Zn(0001)/α-MoB-structured WB(112) stack by r2SCAN+rVV10 -> interfacial cleavage energy 1.90 J/m2, adhesion energy Wad (capped at twice the metal's surface energy) 1.15 J/m2, contact angle 0 degrees, equilibrium interface separation deq 2.03 Å
cubic NbC(100) deposited on rhombohedral MgCN2(01-12) by r2SCAN+rVV10 (remark: this method failed a lab check: work of separation) -> work of separation (WoS) 0.94 J/m2
zircon-type HfSiO4(100) deposited on tetragonal AgInSe2(101) by r2SCAN+rVV10 -> work of separation (WoS) 0.44 J/m2, shortest nearest-neighbor distance across the interface 2.22 Å, interfacial dipole energy -0.04 eV
Ir(001) on LiYF4(112) (scheelite structure) by r2SCAN+rVV10 (remark: this method failed a lab check: a work of adhesion's change between two substrates) -> interfacial cleavage energy 0.55 J/m2, adhesion energy Wad (capped at twice the metal's surface energy) 0.55 J/m2, contact angle 148 degrees
bcc Nb(110) deposited on tetragonal Cu2ZnSiTe4(001) by r2SCAN+rVV10 (remark: this method failed a lab check: work of separation) -> work of separation (WoS) 2.21 J/m2
monoclinic MoO2(010) deposited on rhombohedral Al2O3(0001) by r2SCAN+rVV10 (remark: this method failed a lab check: work of separation) -> work of separation (WoS) 0.68 J/m2
Pa-3 PdSb2(100) on F-43m BN(110) by r2SCAN+rVV10 (remark: this method failed a lab check: work of separation) -> work of separation (WoS) 0.361 J/m2
Pbca PdS2(001) on Pmc21 AlInN2(100) [wurtzite (11-20)] by r2SCAN+rVV10 -> work of separation (WoS) 0.81 J/m2, shortest nearest-neighbor distance across the interface 2.49 Å, interfacial dipole energy -0.50 eV
tetragonal BaTe2(100) deposited on wurtzite-stannite Cu2ZnSiS4(010) by r2SCAN+rVV10 -> work of separation (WoS) 0.450 J/m2, shortest nearest-neighbor distance across the interface 2.55 Å, interfacial dipole energy 0.00622 eV
fcc Au(111) deposited on loellingite FeAs2(010) by r2SCAN+rVV10 (remark: this method failed a lab check: work of separation) -> work of separation (WoS) 1.69 J/m2
hexagonal Hf2S(0001) deposited on rhombohedral InSe(0001) by r2SCAN+rVV10 (remark: this method failed a lab check: work of separation) -> work of separation (WoS) 2.85 J/m2
Ru(0001)/anti-CdI2-structured Ta2C(01−11) stack by r2SCAN+rVV10 -> interfacial cleavage energy 4.96 J/m2, adhesion energy Wad (capped at twice the metal's surface energy) 4.96 J/m2, contact angle 58 degrees, equilibrium interface separation deq 2.09 Å
Pca21 HfO2(100) on I4/mmm Ba4Sb2O(001) by r2SCAN+rVV10 -> work of separation (WoS) 0.933 J/m2, shortest nearest-neighbor distance across the interface 2.70 Å, interfacial dipole energy 1.38 eV
Pnma YF3(111) on P42/mnm SnO2(100) by r2SCAN+rVV10 -> work of separation (WoS) 1.45 J/m2, shortest nearest-neighbor distance across the interface 2.08 Å, interfacial dipole energy -0.741 eV
rhombohedral PtTe(0001) deposited on tetragonal SrO2(001) by r2SCAN+rVV10 (remark: this method failed a lab check: work of separation) -> work of separation (WoS) 0.52 J/m2
hexagonal Ti(0001) deposited on cubic CaF2(111) by r2SCAN+rVV10 (remark: this method failed a lab check: work of separation) -> work of separation (WoS) 0.753 J/m2